PET-OMAD-S (machine-learned potential) gives RbCdInBr6 in P312, #149 an E_f of -1.18 eV atom⁻¹.
r2SCAN+rVV10 gives CsAlSi in P4/nmm, #129 a L* of 69, a CIE a* of -1, a b* (CIELAB color) of -9 and a chroma (C*ab) of 9.
HSEsol+SOC predicts that PdHg(001) in P2_13, #198 (7.8 Å thin film) has a WF of 4.65 eV.
r2SCAN predicts that Y2Ir6B(331) in Fm-3m, #225 has a surface energy γ of 2.51 J m⁻².